Calculated properties

potassium lithium thulium fluoride (KLiTmF₅) (P2₁/c, no. 14)
functional: r2SCAN
energy offset between the first and second valence bands: 0.00 eV

Pnnm RuSb2(110) on F-43m ScNiBi(110)
functional: r2SCAN+rVV10 with HSE06 band edges
band offset VBM(RuSb₂) − VBM(ScNiBi): -0.66 eV
band offset CBM(RuSb₂) − CBM(ScNiBi): -0.34 eV

Nb₄Fe₂In₅ intermetallic (P2/m, no. 10)
functional: r2SCAN
Drude plasma frequency: 2.23 eV
RMS Fermi velocity: 3.13 ×10⁵ m/s
interconnect figure of merit ρλ: 33.6 ×10⁻¹⁶ Ω m²
ω_p,min: 1.73 eV
maximum plasma energy ħω_p: 2.92 eV
ρ × λ (best axis): 20.3 ×10⁻¹⁶ Ω m²

ScAgZn₂ intermetallic (Fm3̄m, no. 225)
functional: PBEsol
remark: without LO-TO splitting
maximum zone-center phonon frequency (no LO-TO splitting): 251 cm^-1

BaMgAsH (P4/nmm)
functional: PBEsol
softest optical mode frequency at q = 0 (negative if unstable): 74.32 cm^-1

SrAgIn₄ intermetallic (Cmcm, no. 63)
functional: r2SCAN
Drude plasma frequency: 4.56 eV
RMS Fermi velocity: 8.10 ×10⁵ m/s
interconnect figure of merit ρλ: 20.7 ×10⁻¹⁶ Ω m²
ω_p,min: 4.07 eV
maximum plasma energy ħω_p: 5.13 eV
ρ × λ (best axis): 17.7 ×10⁻¹⁶ Ω m²

Ce₂PuO₄Te (P4/mmm, no. 123)
functional: r2SCAN+U
V_zz(O): -0.75 ×10²¹ V/m²
asymmetry parameter η of the O EFG tensor: 0.09
O NQCC (absolute value): 0.462 MHz
highest NQR transition frequency for O: 0.138 MHz
V_zz(Te): 1.27 ×10²¹ V/m²
asymmetry parameter η of the Te EFG tensor: 0.03

ScMgRhSn (F-43m)
functional: r2SCAN shifted to the HSE06 gap
long-wavelength limit of the optical refractive index n_∞: 4.48
high-frequency dielectric constant: 20.1
refractive index at 589 nm: 5.38
direct optical absorption onset E_onset at 1 μm⁻¹: 1.39 eV
calculated absorption onset energy minus bandgap: 0.86 eV
direct optical absorption onset E_onset at 10 μm⁻¹: 1.42 eV

stannite Cu2CdSnSe4 (I-42m), +6.75% shear strain between [100] and [001]
functional: r2SCAN
mean nearest-neighbour distance: 2.467 angstrom
minimum distance from Sn to its nearest neighbors: 2.572 angstrom
largest Sn–ligand distance in the first coordination shell: 2.599 angstrom

lanthanum platinum gallium silicide (LaPtGaSi) (Cmcm, no. 63)
functional: r2SCAN
shear modulus of elasticity: 56.6 GPa
modulus of elasticity in tension: 145 GPa
Poisson's ratio σ: 0.28
ρ_calc: 8.73 g/cm³
bulk modulus of elasticity: 109 GPa
universal elastic anisotropy (A_U): 0.13

rubidium thallium nickel bromide (RbTlNiBr₄) (P2₁/m, no. 11)
functional: HSE06
calculated electronic band gap: 3.04 eV

C₁₆H₃₀N₂NiO₁₀ (P1̄, no. 2)
functional: r2SCAN+rVV10
V_zz(N): -8.60 ×10²¹ V/m²
asymmetry parameter η of the N EFG tensor: 0.03
N NQCC (absolute value): 4.25 MHz
highest NQR transition frequency for N: 3.22 MHz
V_zz(Ni): -5.53 ×10²¹ V/m²
asymmetry parameter η of the Ni EFG tensor: 0.31